First-principles data

Compound & Symmetry & Theory & Result \\
\hline
MgGeSe2 & P-3m1 & HSE06 & unit cell volume (4 atoms) 87.32 Å³ \\
SrCaAg$_{2}$I$_{6}$ & R$\bar{3}$ & r2SCAN+rVV10 & unit cell volume (hexagonal axes, 30 atoms) 1187 Å³ \\
MgZrNi2 & Fm-3m & EAM (force field) & unit cell volume 256.1 Å³; number of formula units Z 4 \\
NaTa2Se4 & Imm2 & r2SCAN & unit cell volume 322.1 Å³; number of formula units Z 2 \\